Calculated properties

[r2SCAN] tetragonal Y2PdPt3Si4 [P-4m2]: energy above hull = 0.0 meV/atom, cohesive energy = 5.94 eV/atom, states at Fermi level = 0.43 per eV per atom, unenhanced Sommerfeld coefficient = 10.2 mJ/(mol K²), density = 9.51 g/cm³, formation energy with spin-orbit coupling = -1.132 eV/atom
[PBEsol+DMFT] trigonal Ni2AuInSb [P3m1], (11-20) slab, 8.5 Å film: electronic heat capacity coefficient γ = 8.500 mJ/(mol K²)
[r²SCAN+rVV10] orthorhombic NbPtSe5 [Cmcm]: energy above hull = 31 meV/atom, cohesive energy = 4.39 eV/atom, states at Fermi level = 0.19 per eV per atom, unenhanced Sommerfeld coefficient = 3.15 mJ/(mol K²), density = 7.15 g/cm³, formation energy with spin-orbit coupling = -0.613 eV/atom
[r2SCAN] tetragonal GdNiCuSi2 [I-4m2]: energy above hull = 6 meV/atom, cohesive energy = 5.10 eV/atom, states at Fermi level = 0.34 per eV per atom, unenhanced Sommerfeld coefficient = 4.00 mJ/(mol K²), density = 7.26 g/cm³
[PBEsol+DMFT] tetragonal Zr2Sc2Co3Ga [P4mm], 2 + 2 superlattice: electronic heat capacity coefficient γ = 29.136 mJ/(mol K²)
[PBEsol+DMFT] tetragonal TiIr3Ga2 [P4/mmm], at 5 GPa: electronic heat capacity coefficient γ = 6.480 mJ/(mol K²)
[r2SCAN] orthorhombic BaNiSi3 [Cmcm]: energy above hull = 92 meV/atom, cohesive energy = 4.52 eV/atom, states at Fermi level = 0.37 per eV per atom, unenhanced Sommerfeld coefficient = 4.35 mJ/(mol K²), density = 5.00 g/cm³
[r²SCAN+U] tetragonal trirutile CrTa2O6: energy above hull = 27 meV/atom, states at Fermi level = 0.21 per eV per atom, unenhanced Sommerfeld coefficient = 4.50 mJ/(mol K²), density = 8.30 g/cm³, formation energy with spin-orbit coupling = -2.905 eV/atom
[PBEsol] tetragonal HfTiC2 [P4/mmm]: lowest optical phonon at the zone centre (negative if imaginary) = 226.5 cm⁻¹, mean linear thermal expansion coefficient at 300 K = 5.948 10⁻⁶/K, thermal expansion coefficient across the c axis at 300 K = 5.980 10⁻⁶/K, thermal expansion coefficient along the c axis at 300 K = 5.884 10⁻⁶/K, mean Grüneisen parameter at 300 K = 1.672, heat capacity at constant pressure at 300 K = 73.72 J/(mol K)
[r2SCAN] MgZrZn11 [C2/m]: energy above hull = 58 meV/atom, cohesive energy = 1.94 eV/atom, states at Fermi level = 0.25 per eV per atom, unenhanced Sommerfeld coefficient = 7.5 mJ/(mol K²), density = 7.07 g/cm³
[PBEsol+DMFT] tetragonal MoAl [P4/nmm], (100) slab, 4.8 Å film: electronic heat capacity coefficient γ = 4.478 mJ/(mol K²)
[PBEsol+DMFT] tetragonal Fe4STe3 [P4mm], +1.5% biaxial strain in the (001) plane: electronic heat capacity coefficient γ = 60.544 mJ/(mol K²)